Ba₂Ir₂Al in C2/c, no. 15 by DFT-PBE => net magnetic moment 0.00 μB/formula unit
Y₂Fe₂Ga₂C in C2/m, no. 12 by DFT (r2SCAN) => net magnetic moment 0.00 μB/formula unit